| Formula | Symmetry | Method | Spin-spiral wavelength λ (generalised Bloch theorem) [Å] |
|---|---|---|---|
| MnO5Zn4 | R3m, no. 160 | LDA+U, by the generalised Bloch theorem | 10 |